First-principles data

Within r2SCAN meta-GGA, MgRh6As4 in P-6m2 is found to have a volume of the unit cell (11 atoms) of 166.8 Å³ and a volume per atom of 15.16 Å³. Within PET-OMat-S (machine-learned potential), Cs2UBr6 in Fm-3m is found to have a volume of the unit cell of 1503 Å³ and a number of atoms in the cell of 36. Within r2SCAN meta-GGA, FeRhIrAl in F-43m is found to have a volume of the unit cell of 215.0 Å³ and a number of formula units Z of 4. SnPBr in P3m1 was studied in rVV10, where its volume of the unit cell equals 82.81 Å³ and its number of formula units Z equals 1.